compound, space group, system, method, photon energy at the acceptor emission maximum [eV], classical carrier capture barrier ΔEb [eV]
Sr3Po2Br2, #166, rubidium-on-strontium substitution, "r²SCAN+rVV10, against HSE06's band edges", 1.64, 1.49